{"compound": "At1 Br1 La1", "space_group": "Cmcm, orthorhombic", "method": "r²SCAN+rVV10", "states at Fermi level with spin-orbit coupling [per eV per atom]": 0.34}
{"compound": "As5 Ga3 In3 P1", "space_group": "R3, rhombohedral", "system": "+1% uniaxial strain along [0001], other dimensions held", "method": "DFT (r2SCAN)", "remark": "doubtful: the gap is so narrow that the bands may be crossed or inverted", "calculated band gap [eV]": 0.07}
{"compound": "CuInGeSe4", "space_group": "I-4", "system": "holes", "method": "HSE06+SOC", "highest power factor over relaxation time (300 K) [×10¹⁰ W/(m K² s)]": 14, "highest power factor over relaxation time (600 K) [×10¹⁰ W/(m K² s)]": 38, "highest power factor over relaxation time (900 K) [×10¹⁰ W/(m K² s)]": 57}
{"compound": "chalcopyrite lithium aluminum telluride", "system": "Al-site vacancy", "method": "r²SCAN+rVV10 with HSE06 band edges", "emission width at 300 K (electron capture at charge -2) [eV]": 0.36}
{"compound": "Ba2 Cd1 Zn1", "space_group": "Imm2, orthorhombic", "method": "hybrid DFT (HSE06)", "mean Fermi velocity [10⁵ m/s]": 4.286}
{"compound": "I4/mcm Mo2B(211) on Pm-3m BaZrO3(100)", "method": "r²SCAN+rVV10", "remark": "this method failed a lab check: work of separation", "work of separation [J/m²]": 1.87}
{"compound": "In2 O5 Sr2", "space_group": "C2/m, monoclinic", "system": "O self-interstitial, in the growth that favours it most", "method": "r²SCAN with HSE06 band edges", "formation energy with Fermi level at valence band top (charge +1) [eV]": 1.33, "formation energy with Fermi level at valence band top (charge 0) [eV]": 1.97, "formation energy with Fermi level at valence band top (charge -1) [eV]": 4.04, "formation energy with Fermi level at valence band top (charge -2) [eV]": 6.29}
{"compound": "In3 N5 Sn1 Zn1", "space_group": "P2₁, monoclinic", "method": "r²SCAN+rVV10", "magnetic moment [μB per atom]": 0.00}
{"compound": "Au1 F6 Pd1", "space_group": "P1̄, triclinic", "method": "DFT (r2SCAN)", "energy above hull [meV/atom]": 53, "cohesive energy [eV/atom]": 2.86, "density [g/cm³]": 6.34, "formation energy with spin-orbit coupling [eV/atom]": -1.272}
{"compound": "silicon", "system": "substitutional S atom next to a substitutional S atom", "method": "DFT (r2SCAN)", "transition level above valence band (+2/+1) [eV]": 0.44, "transition level above valence band (+1/0) [eV]": 0.68}
{"compound": "bismuth (011̄2) (R3̄m)/Si₂CN₄ (100) (Aea2) Schottky contact", "method": "r²SCAN+rVV10 with HSE06 band edges", "remark": "this method failed a lab check: a barrier's change between two metals on one substrate", "electron barrier [eV]": 3.53, "hole barrier [eV]": 2.24}
{"compound": "MgMoO₄·H₂O", "space_group": "P1̄, triclinic", "system": "Mg self-interstitial", "method": "hybrid DFT (HSE06)", "remark": "further charges may be stable", "transition level above valence band (+2/+1) [eV]": 3.97, "transition level below conduction band (+2/+1) [eV]": 1.72, "transition level above valence band (+1/0) [eV]": 4.61, "transition level below conduction band (+1/0) [eV]": 1.09}